First-principles data

Task: estimate the PBE result for RuSrO$_{3}$ (C2/m, No. 12).
Answer: unit cell volume 394.3 Å³, number of formula units Z 6 and volume per atom 13.14 Å³

Task: estimate the rev-vdW-DF2 result for GeSnO$_{2}$ (P4mm, No. 99).
Answer: unit cell volume 64.04 Å³ and number of formula units Z 1

Task: estimate the rigid-ion Morse (force field) result for CaSrSn2O6 (P4/mmm).
Answer: unit cell volume (10 atoms) 132.0 Å³

Task: estimate the PBE result for Sn$_{2}$CuAg$_{5}$ (Pmm2, No. 25).
Answer: unit cell volume (Z = 1) 149.4 Å³

Task: estimate the PET-OMAD-S (machine-learned potential) result for Al$_{5}$V (P6$_{3}$22, No. 182).
Answer: unit cell volume (Z = 2) 179.6 Å³

Q: What does r²SCAN give for AgGaCl3Br (P1)?
A: The unit cell volume is 178.7 Å³ and the number of atoms in the cell is 6.

Q: What does PBEsol give for Ir3In2Al (P4/mmm)?
A: The unit cell volume (Z = 1) is 92.95 Å³.

Task: estimate the HSE06 result for RbCs$_{3}$Br$_{4}$F$_{4}$ (Amm2, No. 38).
Answer: unit cell volume 740.1 Å³ and number of formula units Z 2